Computed values

Task: estimate the r2SCAN+rVV10 result for LaNbF7 (space group C2/m, no. 12).
Answer: net moment per formula unit 0.00 μB

Q: What does HISS give for Mn2FeIn (space group P4/mmm, no. 123) (remark: doubtful: this method may have relaxed the cell to another structure than the given one; another spin order may be lower)?
A: The net moment per formula unit is 11.26 μB.

Q: What does DFT-r2SCAN give for SrB6 (space group Pm-3m, no. 221)?
A: The net moment per formula unit is 0.00 μB.

Task: estimate the HSEsol result for Ir3Co4Ru (space group Cm, no. 8) (remark: another spin order may be lower).
Answer: net moment per formula unit 9.84 μB

Task: estimate the DFT-r2SCAN result for CsHoF4 (space group C2/m) (remark: 4f moments left out).
Answer: net moment per formula unit 0.00 μB

Q: What does DFT-PBE give for Fe3BiO8 (space group R-3m, no. 166) (remark: another spin order may be lower)?
A: The net moment per formula unit is 5.00 μB.

Q: What does r2SCAN+SOC give for Ba2NiF6 (space group P-3m1, no. 164) (remark: other calculations of this phase find no net moment)?
A: The net moment per formula unit is 2.00 μB.

Task: estimate the DFT-r2SCAN result for Co7SnSi16 (space group Fm-3m, no. 225).
Answer: net moment per formula unit 0.00 μB

Q: What does DFT-r2SCAN give for Zr4CoRh3 (space group Pm)?
A: The net moment per formula unit is 0.00 μB.

Q: What does r2SCAN+rVV10 give for NaCl-type ScBi?
A: The net moment per formula unit is 0.00 μB.

Q: What does HISS give for CrO2 (space group Pa-3, no. 205)?
A: The net moment per formula unit is 2.00 μB.

Q: What does DFT-r2SCAN give for LaMnRuC2 (space group I-4m2, no. 119)?
A: The net moment per formula unit is 2.36 μB.

Q: What does DFT-r2SCAN give for Na3La(O2)3 (space group P213, no. 198)?
A: The net moment per formula unit is 0.00 μB.

Q: What does r2SCAN+rVV10 give for PtCu2Au7AlO2 (space group P3m1, no. 156)?
A: The net moment per formula unit is 0.00 μB.

Q: What does HSE06+D3 give for Be2TeSe (space group I-42d, no. 122)?
A: The net moment per formula unit is 0.00 μB.

Q: What does r2SCANh give for Ag24PoS7Br8 (space group P-1)?
A: The net moment per formula unit is 0.00 μB.

Q: What does r2SCAN+U give for NASICON-type MnTi4(PO4)6?
A: The net moment per formula unit is 5.00 μB.

Q: What does DFT-HSE06 give for PbHgZrS4 (space group I-4, no. 82)?
A: The net moment per formula unit is 0.00 μB.

Q: What does OFR2 give for Ni4Te3SO4 (space group I4mm, no. 107) (remark: another spin order may be lower)?
A: The net moment per formula unit is 2.63 μB.

Q: What does DFT-PBEsol give for W4TcP5 (space group Amm2, no. 38)?
A: The net moment per formula unit is 0.00 μB.

Q: What does DFT-r2SCAN give for Pd2In2Ga (space group P-3m1, no. 164)?
A: The net moment per formula unit is 0.00 μB.

Task: estimate the DFT-PBE result for CeCo5P3 (space group Cmcm, no. 63).
Answer: net moment per formula unit 0.00 μB

Q: What does DFT-r2SCAN give for PrAsO4 (space group I41/a, no. 88) (remark: other calculations of this phase find no net moment)?
A: The net moment per formula unit is 2.00 μB.

Q: What does DFT-HSE06 give for Sr8Cu16O15Se (space group Fmm2, no. 42)?
A: The net moment per formula unit is 0.00 μB.